First-principles data

| Formula | Symmetry | System | Functional | Remark | Result |
|---|---|---|---|---|---|
| CdP2 (010) [Pna21]/GeAsSe (001) [Pnna] | - | - | r2SCAN+rVV10 | - | interface separation energy 0.334 J m⁻²; shortest interfacial contact distance 2.91 Å; interface dipole 0.242 eV |
| C16H30Si2 | P-1 | - | r2SCAN+rVV10 | - | formation energy -0.10 eV per atom |
| Ba2Ti6O11N2 | Cm | - | r2SCAN | signs depend on the cell's orientation | piezoelectric matrix element d31 (strain-charge form) 2.1 pC/N; piezoelectric matrix element d32 (strain-charge form) 0.1 pC/N; piezoelectric matrix element d33 (strain-charge form) 1.0 pC/N; piezoelectric matrix element d35 (strain-charge form) -0.3 pC/N |
| Cu3AsSeS3 | Cm | - | r2SCAN with spin–orbit coupling | The undoped crystal's own electrons and holes change the coefficient by 10 μV/K or more up to 10²⁰ per cm³ at 300 K, up to 10²¹ at 600 K and up to 10²¹ at 900 K, and the second set's often at heavier doping and lower temperature too. Those values hang on the overlap, and on giving electrons and holes the same relaxation time. r2SCAN can close a real gap. HSE06 gives these bands a gap of 0.39 eV | thermopower S (undoped, best-conducting direction, 300 K) 26 uV/K; thermopower S (undoped, best-conducting direction, 600 K) 44 uV/K; thermopower S (undoped, best-conducting direction, 900 K) 43 uV/K; intrinsic thermopower along the second most conductive direction at 300 K 41 uV/K; intrinsic thermopower along the second most conductive direction at 600 K 20 uV/K; intrinsic thermopower along the second most conductive direction at 900 K 16 uV/K |
| MgZnO2 | P3m1 | - | r2SCAN | - | Kurtz–Perry effective second-harmonic generation coefficient dKP 3.41 pm/V; max. d_SHG (all polarizations parallel) 6.90 pm/V; nonlinear optical Miller delta δM 0.237 pm/V |
| Tl2CaNiF6 | Fm-3m | - | r2SCAN+U | - | TN 0.98 K; TMF 1.3 K; Curie-Weiss temperature θCW -1.3 K; spin wave (SW) bandwidth WSW 0.35 meV |
| SrAg4P2 | R-3m | - | r2SCAN | - | EFG Vzz (Sr) -0.89 ×10²¹ V/m²; asymmetry parameter of the electric field gradient at Sr 0.00; Sr quadrupolar coupling constant CQ (absolute value) 6.58 MHz; max. NQR freq. (Sr) 1.10 MHz; EFG Vzz (P) 0.53 ×10²¹ V/m²; asymmetry parameter of the electric field gradient at P 0.00 |
| Ba2SrCa | P2/m | - | r2SCAN | - | product of resistivity and electron mean free path along the least favourable axis 54.8 ×10⁻¹⁶ Ω m² |
| CaCdSiO4 | Pnma | - | r2SCAN | - | electron effective mass mn* (density of states) 0.45 m_e; Nc at 300 K 7.5e+18 per cm³; E_CB2 − E_CB1 1.02 eV; effective hole mass 2.5 m_e; valence-band density-of-states effective mass 2.6 m_e; effective density of states for holes at T = 300 K 1.1e+20 per cm³ |
| LiMg | P-6m2 | - | PBEsol | - | phonon resistivity ρph perpendicular to c at T = 300 K 9.176 μΩ cm; phonon-limited electrical resistivity ρc at 300 K 11.92 μΩ cm; dimensionless electron–phonon coupling λel-ph 0.458 |
| In3GaO6 | R-3 | point defect Ga_In, in the growth that favours it most | r2SCAN with HSE06 band edges | - | formation energy (charge +2, Fermi level at VBM) -0.68 eV |
| Ca2Ni3GaAs4 | P-4m2 | - | r2SCAN | - | reflectivity for light of wavelength 450 nm 41 %; reflectivity for light of wavelength 550 nm 35 %; reflectivity for light of wavelength 633 nm 44 %; reflectivity for light of wavelength 650 nm 46 % |
| CaGeO3 wollastonite | - | +1.6% biaxial strain in the (001) plane | r2SCAN | - | largest Ge–ligand distance in the first coordination shell 1.807 Å; out-of-plane strain ε⊥ for the (001) orientation -1.236 % |
| CaLa2Zn3 | P4/mmm | - | SevenNet-0 (machine-learned potential) | - | Voigt–Reuss–Hill shear modulus 16.30 GPa; isotropic Young's modulus in the Voigt–Reuss–Hill (VRH) scheme 43.39 GPa; single-crystal elastic constant C11 61.23 GPa; single-crystal elastic constant C12 35.15 GPa; single-crystal elastic constant C13 32.52 GPa; single-crystal elastic constant C33 61.57 GPa |
| CaY2Zn3 | P4/mmm | - | r2SCAN | - | mean atoms-in-molecules (AIM) basin volume for Ca 15.4 Å^3; mean atoms-in-molecules (AIM) basin volume for Y 17.7 Å^3; mean atoms-in-molecules (AIM) basin volume for Zn 29.5 Å^3 |
| Fr2TlGaCl6 | Fm-3m | - | HSE06 | - | calculated bandgap energy 3.29 eV |
| La2Cu4AgAl3 | P-4m2 | - | r2SCAN | - | free-carrier plasma energy without interband screening 4.13 eV; lowest unscreened intraband plasma energy over electric-field directions 3.34 eV; energy of the lowest-lying plasmon 12.47 eV; plasmonic quality factor −ε1/ε2 at 633 nm 0.52; solar absorptivity of the opaque material 35 %; daylight transmittance of a 10 nm film 35 % |
| Ca3Cu3(PO4)4 | P21/c | - | r2SCAN+U | - | avg. Bader charge (Ca) 1.68 e; avg. Bader charge (Cu) 1.30 e; avg. Bader charge (P) 3.87 e; avg. Bader charge (O) -1.53 e |
| Sc6Ru3Pd2 | Immm | - | HSE06 | without LO-TO splitting | maximum zone-center phonon frequency (no LO-TO splitting) 291 1/cm |
| Ba3Nb2O2(PO4)4 | P-1 | point defect N_O, site 2i at 0.05 0.19 0.22 | HSE06 | further charges may be stable | trap level Et − Ev (2+/+) 1.48 eV; trap depth Ec − Et (2+/+) 3.41 eV; trap level Et − Ev (+/-) 1.94 eV; trap depth Ec − Et (+/-) 2.95 eV |
| TlCaVF6 | Imma | - | HSE06 | - | size of the largest magnetic moment inside any vanadium atomic sphere 1.52 Bohr magnetons |
| WFe2B4 | Immm | - | r2SCAN | - | free-carrier plasma energy without interband screening 3.66 eV; solar absorptivity of the opaque material 44 %; daylight transmittance of a 10 nm film 20 %; average interband dielectric loss factor ε″ over the 800–2500 nm band 36 |
| Zr4N3 | C2/m | - | r2SCAN | - | bulk modulus B 210 GPa |
| La2Mg6Ag | C2/m | - | r2SCAN | - | lightness in the CIE L*a*b* color space 83; colour parameter a* -2; b* coordinate in CIELAB colour space 9; C* (CIELAB color) 9 |
| Dy2O3 (110) [Ia-3]/BN (110) [F-43m] | - | - | r2SCAN+rVV10 | - | interface separation energy 1.84 J m⁻²; shortest interfacial contact distance 1.48 Å; interface dipole -3.03 eV |
| AlSi6 | Amm2 | - | r2SCAN | - | net magnetization 0.00 μB per atom |
| NaCdGaF6 | P-31c | - | r2SCAN | - | avg. Bader charge (Na) 0.90 e; avg. Bader charge (Cd) 1.56 e; avg. Bader charge (Ga) 2.20 e; avg. Bader charge (F) -0.78 e |
| AgBS2 | P21 | - | r2SCAN | - | C46 -1.8 GPa |
| In3CrO6 | R-3 | - | r2SCAN+U | the magnetic order is undecided | net magnetization 0.00 μB per atom |
| Bi3CuO6 | P21 | - | r2SCAN+U | - | modulus of the Cu atomic spin moment with SO coupling 0.58 Bohr magnetons |
| YAlN2 | Pna21 | (210)-oriented surface | r2SCAN | - | γ_surf 1.55 J m⁻² |
| C15H13BrO4 | P-1 | - | r2SCAN+rVV10 shifted to the HSE06 gap | - | long-wavelength refractive index 1.74; ε_inf 3.03; RI at 589 nm 1.77; long-wavelength refractive-index anisotropy 0.255; Δn(589 nm) 0.285; Vd 31 |